Crystal & Space group & System & Theory & Change of net moment [μB] \\
\hline
h-indium manganite & P6_3cm, #185 & neutral point defect V_In, site 4b at 1/3 2/3 0.26, In-rich & r²SCAN+U & -3 \\
CrSrSi4O10 & P4/ncc, #130 & neutral point defect V_Sr, Sr-rich & r²SCAN+U & 0.0 \\